DFT results

CClN (space group I4mm, tetragonal) by DFT-LDA => cell volume (Z = 2) 125.8 Å³
Y2HfO5 (space group Cmcm, orthorhombic) by GGA-PBEsol => conventional cell volume (32 atoms) 486.7 Å³, volume per atom 15.21 Å³
ordered TiPtSn0.75Si0.25 (space group Pmm2, orthorhombic) by r²SCAN => conventional cell volume (12 atoms) 228.1 Å³
Ba3Pd2PtMn3Ga3 (space group Cm) by GGA-PBEsol => volume of the conventional unit cell 565.2 Å³, number of formula units Z 2